We ran r²SCAN+rVV10 on a-(Ga2O3)0.222(In2O3)0.167(SnO2)0.333(ZnO)0.278 (remark: a learned potential made the glass; this method failed its lab check; its conductivities tend to be low) and found that its Allen-Feldman thermal conductivity at 600 K is 0.901 W/m·K.
When a-Si68H32 (at.%, mass density 1.885 g cm⁻³) is calculated with r²SCAN+rVV10 (remark: a learned potential made the glass; the alloy has partly unmixed; this method failed its lab check; its conductivities tend to be low), the Allen-Feldman thermal conductivity at 600 K is 0.514 W/m·K.
When a-Ge17Sb8Te75 is calculated with r²SCAN+rVV10 (remark: a learned potential made the glass; this method failed its lab check; its conductivities tend to be low), the Allen-Feldman thermal conductivity at 100 K is 0.132 W/m·K, the Allen-Feldman thermal conductivity at 150 K is 0.136 W/m·K, the Allen-Feldman thermal conductivity at 200 K is 0.138 W/m·K, the Allen-Feldman thermal conductivity at 250 K is 0.139 W/m·K, the Allen-Feldman thermal conductivity at 400 K is 0.139 W/m·K and the Allen-Feldman thermal conductivity at 500 K is 0.140 W/m·K.
We ran r²SCAN+rVV10 on a-Ge9Se83S8 (remark: a learned potential made the glass; this method failed its lab check; its conductivities tend to be low) and found that its Allen-Feldman thermal conductivity at 600 K is 0.125 W/m·K.
When amorphous Ge39Sb12Se27S22 is calculated with r²SCAN+rVV10 (remark: a learned potential made the glass; this method failed its lab check; its conductivities tend to be low), the Allen-Feldman thermal conductivity at 600 K is 0.198 W/m·K.
We ran r²SCAN+rVV10 on a-(SiO2)0.613(Al2O3)0.227(MgO)0.16 (remark: a learned potential made the glass; this method failed its lab check; its conductivities tend to be low) and found that its Allen-Feldman thermal conductivity at 600 K is 1.25 W/m·K.
When amorphous Sn65Si25In10 oxide is calculated with r²SCAN+rVV10 (remark: a learned potential made the glass; this method failed its lab check; its conductivities tend to be low), the Allen-Feldman thermal conductivity at 100 K is 0.387 W/m·K, the Allen-Feldman thermal conductivity at 150 K is 0.511 W/m·K, the Allen-Feldman thermal conductivity at 200 K is 0.594 W/m·K, the Allen-Feldman thermal conductivity at 250 K is 0.651 W/m·K, the Allen-Feldman thermal conductivity at 400 K is 0.743 W/m·K and the Allen-Feldman thermal conductivity at 500 K is 0.772 W/m·K.
We ran r²SCAN+rVV10 on a-(La2O3)0.493(ZrO2)0.507 (remark: a learned potential made the glass; this method failed its lab check; its conductivities tend to be low) and found that its Allen-Feldman thermal conductivity at 100 K is 0.427 W/m·K, its Allen-Feldman thermal conductivity at 150 K is 0.571 W/m·K, its Allen-Feldman thermal conductivity at 200 K is 0.667 W/m·K, its Allen-Feldman thermal conductivity at 250 K is 0.731 W/m·K, its Allen-Feldman thermal conductivity at 400 K is 0.822 W/m·K and its Allen-Feldman thermal conductivity at 500 K is 0.849 W/m·K.
When a-(Ta2O5)0.302(Al2O3)0.286(TiO2)0.413 is calculated with r²SCAN+rVV10 (remark: a learned potential made the glass; this method failed its lab check; its conductivities tend to be low), the Allen-Feldman thermal conductivity at 600 K is 1.04 W/m·K.
We ran r²SCAN+rVV10 on amorphous AlSiOxNy (Al:Si = 65:35, O:N = 52:48) (remark: a learned potential made the glass; this method failed its lab check; its conductivities tend to be low) and found that its Allen-Feldman thermal conductivity at 100 K is 0.533 W/m·K, its Allen-Feldman thermal conductivity at 150 K is 0.855 W/m·K, its Allen-Feldman thermal conductivity at 200 K is 1.10 W/m·K, its Allen-Feldman thermal conductivity at 250 K is 1.29 W/m·K, its Allen-Feldman thermal conductivity at 400 K is 1.60 W/m·K and its Allen-Feldman thermal conductivity at 500 K is 1.71 W/m·K.
We ran r²SCAN+rVV10 on amorphous B46H29C15N10 at 2.484 g/cm³ (remark: a learned potential made the glass; the glass is under strong stress; this method failed its lab check; its conductivities tend to be low) and found that its Allen-Feldman thermal conductivity at 600 K is 2.23 W/m·K.
We ran r²SCAN+rVV10 on amorphous La56Al44 oxide (remark: a learned potential made the glass; this method failed its lab check; its conductivities tend to be low) and found that its Allen-Feldman thermal conductivity at 600 K is 0.865 W/m·K.
When a-(ZrO2)0.81(BaO)0.19 is calculated with r²SCAN+rVV10 (remark: a learned potential made the glass; this method failed its lab check; its conductivities tend to be low), the Allen-Feldman thermal conductivity at 600 K is 0.933 W/m·K.
When a-(In2O3)0.667(HfO2)0.333 is calculated with r²SCAN+rVV10 (remark: a learned potential made the glass; this method failed its lab check; its conductivities tend to be low), the Allen-Feldman thermal conductivity at 600 K is 0.887 W/m·K.
We ran r²SCAN+rVV10 on a-Si19B28C53 (at.%, mass density 2.455 g cm⁻³) (remark: a learned potential made the glass; this method failed its lab check; its conductivities tend to be low) and found that its Allen-Feldman thermal conductivity at 100 K is 0.476 W/m·K, its Allen-Feldman thermal conductivity at 150 K is 0.784 W/m·K, its Allen-Feldman thermal conductivity at 200 K is 1.03 W/m·K, its Allen-Feldman thermal conductivity at 250 K is 1.21 W/m·K, its Allen-Feldman thermal conductivity at 400 K is 1.53 W/m·K and its Allen-Feldman thermal conductivity at 500 K is 1.63 W/m·K.
When a-Ge19Te81 is calculated with r²SCAN+rVV10 (remark: a learned potential made the glass; this method failed its lab check; its conductivities tend to be low), the Allen-Feldman thermal conductivity at 600 K is 0.131 W/m·K.
When a-Si63C23H14 (at.%, mass density 2.222 g cm⁻³) is calculated with r²SCAN+rVV10 (remark: a learned potential made the glass; this method failed its lab check; its conductivities tend to be low), the Allen-Feldman thermal conductivity at 100 K is 0.351 W/m·K, the Allen-Feldman thermal conductivity at 150 K is 0.489 W/m·K, the Allen-Feldman thermal conductivity at 200 K is 0.575 W/m·K, the Allen-Feldman thermal conductivity at 250 K is 0.630 W/m·K, the Allen-Feldman thermal conductivity at 400 K is 0.708 W/m·K and the Allen-Feldman thermal conductivity at 500 K is 0.731 W/m·K.
When a-(ZrO2)0.649(HfO2)0.27(Al2O3)0.081 is calculated with r²SCAN+rVV10 (remark: a learned potential made the glass; this method failed its lab check; its conductivities tend to be low), the Allen-Feldman thermal conductivity at 100 K is 0.444 W/m·K, the Allen-Feldman thermal conductivity at 150 K is 0.636 W/m·K, the Allen-Feldman thermal conductivity at 200 K is 0.780 W/m·K, the Allen-Feldman thermal conductivity at 250 K is 0.883 W/m·K, the Allen-Feldman thermal conductivity at 400 K is 1.05 W/m·K and the Allen-Feldman thermal conductivity at 500 K is 1.10 W/m·K.
When a-Si0.67Al0.33O0.937N0.599 is calculated with r²SCAN+rVV10 (remark: a learned potential made the glass; this method failed its lab check; its conductivities tend to be low), the Allen-Feldman thermal conductivity at 100 K is 0.484 W/m·K, the Allen-Feldman thermal conductivity at 150 K is 0.752 W/m·K, the Allen-Feldman thermal conductivity at 200 K is 0.954 W/m·K, the Allen-Feldman thermal conductivity at 250 K is 1.10 W/m·K, the Allen-Feldman thermal conductivity at 400 K is 1.37 W/m·K and the Allen-Feldman thermal conductivity at 500 K is 1.46 W/m·K.
We ran r²SCAN+rVV10 on amorphous Sn15Se85 (remark: a learned potential made the glass; this method failed its lab check; its conductivities tend to be low) and found that its Allen-Feldman thermal conductivity at 600 K is 0.129 W/m·K.
We ran r²SCAN+rVV10 on amorphous C53Si47 at 2.746 g/cm³ (remark: a learned potential made the glass; this method failed its lab check; its conductivities tend to be low) and found that its Allen-Feldman thermal conductivity at 100 K is 0.544 W/m·K, its Allen-Feldman thermal conductivity at 150 K is 0.883 W/m·K, its Allen-Feldman thermal conductivity at 200 K is 1.12 W/m·K, its Allen-Feldman thermal conductivity at 250 K is 1.29 W/m·K, its Allen-Feldman thermal conductivity at 400 K is 1.54 W/m·K and its Allen-Feldman thermal conductivity at 500 K is 1.61 W/m·K.
When a-(SnO2)0.713(In2O3)0.149(ZnO)0.138 is calculated with r²SCAN+rVV10 (remark: a learned potential made the glass; this method failed its lab check; its conductivities tend to be low), the Allen-Feldman thermal conductivity at 100 K is 0.433 W/m·K, the Allen-Feldman thermal conductivity at 150 K is 0.575 W/m·K, the Allen-Feldman thermal conductivity at 200 K is 0.673 W/m·K, the Allen-Feldman thermal conductivity at 250 K is 0.742 W/m·K, the Allen-Feldman thermal conductivity at 400 K is 0.849 W/m·K and the Allen-Feldman thermal conductivity at 500 K is 0.881 W/m·K.
We ran r²SCAN+rVV10 on a-(ZnO)0.883(Ga2O3)0.073(In2O3)0.045 (remark: a learned potential made the glass; this method failed its lab check; its conductivities tend to be low) and found that its Allen-Feldman thermal conductivity at 100 K is 0.468 W/m·K, its Allen-Feldman thermal conductivity at 150 K is 0.591 W/m·K, its Allen-Feldman thermal conductivity at 200 K is 0.671 W/m·K, its Allen-Feldman thermal conductivity at 250 K is 0.724 W/m·K, its Allen-Feldman thermal conductivity at 400 K is 0.803 W/m·K and its Allen-Feldman thermal conductivity at 500 K is 0.826 W/m·K.
When a-(Ta2O5)0.37(ZrO2)0.63 is calculated with r²SCAN+rVV10 (remark: a learned potential made the glass; this method failed its lab check; its conductivities tend to be low), the Allen-Feldman thermal conductivity at 100 K is 0.422 W/m·K, the Allen-Feldman thermal conductivity at 150 K is 0.587 W/m·K, the Allen-Feldman thermal conductivity at 200 K is 0.709 W/m·K, the Allen-Feldman thermal conductivity at 250 K is 0.796 W/m·K, the Allen-Feldman thermal conductivity at 400 K is 0.941 W/m·K and the Allen-Feldman thermal conductivity at 500 K is 0.987 W/m·K.